[r2SCAN+rVV10] orthorhombic AlCuS2 in Pmc21, no. 26: total magnetic moment = 0.00 μB/formula unit
[GGA-PBEsol] CoPd in R-3m: total magnetic moment = 2.06 μB/formula unit
[LDA] monoclinic Pd4Co3 in C2/m, no. 12: total magnetic moment = 6.70 μB/formula unit
[GGA-PBE] orthorhombic CoFeN in Pmn21, no. 31 (remark: another spin order may be lower): total magnetic moment = 1.23 μB/formula unit
[rev-vdW-DF2] monoclinic Au2Ti in P2/m, no. 10 (remark: another spin order may be lower): total magnetic moment = 1.25 μB/formula unit
[WC] Cu3Au-type Ni3Pt: total magnetic moment = 2.32 μB/formula unit
[r2SCAN+rVV10] Mn2SiON2 in Cmc21: total magnetic moment = 0.00 μB/formula unit
[r²SCAN] rhombohedral Li2ZrC3N6 in R-3c, no. 167: total magnetic moment = 0.00 μB/formula unit
[r2SCAN+rVV10] tetragonal WTa4As5 in I41, no. 80: total magnetic moment = 0.00 μB/formula unit
[BEEF-vdW] orthorhombic MnLiSbO in Pmma, no. 51: total magnetic moment = 0.00 μB/formula unit
[r2SCAN+rVV10] tetragonal CaSr2I6 in P42/mnm, no. 136: total magnetic moment = 0.00 μB/formula unit
[r²SCAN] SrHfO3 in Imma: total magnetic moment = 0.00 μB/formula unit